DFT results

HSE06 hybrid DFT predicts that FeAsSe (P21/c, monoclinic) has an ε_inf of 19.3, a refractive index (RI) of 4.39, a birefringence Δn of 0.575, a normal-incidence reflectance below the band gap of 0.396 and an α_el of 9.65 Å³ per formula unit.